Calculations on Ga7Pd2Ca3 in R-3m, No. 166 with r2SCAN meta-GGA yield a convex hull distance ΔE_hull of 78 meV atom⁻¹, a cohesive energy (E_coh) of 3.44 eV per atom, a total DOS at the Fermi energy of 0.46 per eV per atom, a bare Sommerfeld coefficient of 13.0 mJ/(mol K²) and a ρ of 5.97 g/cm3.